| crystal | space group | theory | remark | result |
|---|---|---|---|---|
| K₃NaO₈STe | P3m1, trigonal | MACE-MPA-0 (machine-learned potential) | - | unit-cell volume (14 atoms) 241.7 Å³ |
| As₂S₃ | Pnma, orthorhombic | PET-OMAD-S+D3(BJ) (machine-learned potential) | - | volume of the unit cell (20 atoms) 383.0 Å³ |
| Au₄Co₉Eu | I4/mcm, tetragonal | PBE+U | - | volume of the unit cell 843.4 Å³; number of formula units Z 4; volume per atom 15.06 Å³ |
| As₂Mn₃O₈ | P4₃32, cubic | r2SCAN+U | - | volume of the unit cell (Z = 4) 615.7 Å³ |
| In2SeS | P63mc | r2SCAN+D3(BJ) | - | unit cell volume 224.4 Å³; number of formula units Z 2; volume per atom 28.06 Å³ |
| CuPd₆ | R-3, rhombohedral | EAM (force field) | - | unit cell volume (hexagonal axes) 302.0 Å³; number of formula units Z 3 |
| Rb2AuH | R-3m | PET-MAD-S 1.6 (machine-learned potential) | - | cell volume V (hexagonal axes) 402.4 Å³; number of atoms in the cell 12 |
| AsCs₂PZn₂ | P-6m2, hexagonal | r²SCAN | - | unit-cell volume (6 atoms) 177.3 Å³ |
| NbPd₂ | I4/mmm, tetragonal | GGA-PBEsol | - | volume of the conventional unit cell 93.44 Å³; number of atoms in the cell 6; volume per atom 15.57 Å³ |
| CoNi3H8 | Pm-3m | GGA-PBEsol | - | cell volume V (Z = 1) 63.72 Å³ |
| CdS₂Zn | P3m1, trigonal | Stillinger-Weber (force field) | - | unit cell volume 88.64 Å³; number of formula units Z 1 |
| LaRhS3 | Pnma | r2SCAN+rVV10 | - | volume of the conventional unit cell 386.8 Å³; number of atoms in the cell 20 |
| AlCu₃ | Pmmm, orthorhombic | EAM (force field) | doubtful: it relaxed to a cell whose proportions differ from the given one's by over 8% | volume of the unit cell 52.91 Å³; number of formula units Z 1 |
| B20 RuGe | P213 | GGA-PBEsol | - | unit cell volume 112.6 Å³; number of formula units Z 4; volume per atom 14.08 Å³ |
| GeNb₄S₃Ta₁₄W₆ | P4mm, tetragonal | r²SCAN | - | unit cell volume 481.6 Å³; number of atoms in the cell 28 |
| Ru | Im-3m, cubic | GFN1-xTB (tight binding) | - | volume of the unit cell (2 atoms) 30.32 Å³; volume per atom 15.16 Å³ |
| Sr2Ag3In | Cm | HSE06 | - | unit cell volume (12 atoms) 329.4 Å³; volume per atom 27.45 Å³ |
| NTa | P6₃/mmc, hexagonal | GGA-PBEsol | - | cell volume V (Z = 2) 41.86 Å³; volume per atom 10.47 Å³ |
| O₇SbTa₂ | C2/c, monoclinic | r2SCAN+rVV10 | - | conventional cell volume (Z = 8) 980.0 Å³ |
| Al₃Bi₄I₁₃ | Pm, monoclinic | r2SCAN+D4 | - | cell volume V 901.0 Å³; number of formula units Z 1 |
| Nb2Se5 | R-3m | r2SCAN+rVV10 | - | volume of the unit cell (hexagonal axes, 21 atoms) 463.9 Å³; volume per atom 22.09 Å³ |
| BaCsNbSe₄ | P2₁/m, monoclinic | r2SCAN+rVV10 | - | volume of the unit cell (Z = 2) 487.8 Å³; volume per atom 34.84 Å³ |
| In₂Ir₃Sc₂ | R3m, rhombohedral | GGA-PBEsol | - | unit-cell volume (hexagonal axes, 21 atoms) 381.8 Å³ |
| ClHg | I4/mmm, tetragonal | vdW-DF2 | - | unit cell volume (8 atoms) 249.6 Å³; volume per atom 31.20 Å³ |
| Al₂As₂ORb₂ | C2/m, monoclinic | HSE06 | - | conventional cell volume 341.9 Å³; number of atoms in the cell 14; volume per atom 24.42 Å³ |
| AgAlSTe | I212121 | PET-OMat-S (machine-learned potential) | - | unit cell volume 420.3 Å³; number of atoms in the cell 16 |
| AsP₃SiSnZn₂ | P1, triclinic | r²SCAN | - | unit cell volume 170.5 Å³; number of atoms in the cell 8 |
| CaO₆TaV | Cm, monoclinic | AM05+U | - | conventional cell volume (18 atoms) 294.9 Å³ |
| CaGeK₂S₄Sn | Cm, monoclinic | SevenNet-0+D3(BJ) (machine-learned potential) | - | volume of the unit cell 458.1 Å³; number of atoms in the cell 18; volume per atom 25.45 Å³ |
| BaCaO₆Ti₂ | P4/mmm, tetragonal | GGA-PBEsol | - | volume of the conventional unit cell (10 atoms) 120.0 Å³; volume per atom 12.00 Å³ |
| alpha-Sn | - | GGA-PBEsol | - | cell volume V 279.8 Å³; number of atoms in the cell 8 |
| galena (PbS) | Fm-3m | GGA-PBE | - | unit cell volume 216.3 Å³; number of formula units Z 4 |